DFT results

CoOF (Pmn21) / r2SCANh / magnetic moment per formula unit: 0.00 μB
FeCo4Ni7 (P4/mmm, tetragonal) / r2SCAN / magnetic moment per formula unit: 15.49 μB
Sr3HfFe2O9 (P-3m1, trigonal) / r2SCAN / magnetic moment per formula unit: 8.00 μB
TaCoNiGa (P-42m) / PBEsol (remark: another spin order may be lower) / magnetic moment per formula unit: 0.73 μB
PtXeF6 (P-1, triclinic) / r2SCAN+D4 / magnetic moment per formula unit: 0.00 μB
LiIn2AlS5 (P21, monoclinic) / PBE / magnetic moment per formula unit: 0.00 μB
ScGa (Cmcm) / r2SCAN (remark: the magnetic order is undecided) / magnetic moment per formula unit: 0.2 μB
Y2HfS5 (Pnma, orthorhombic) / r2SCAN+rVV10 / magnetic moment per formula unit: 0.00 μB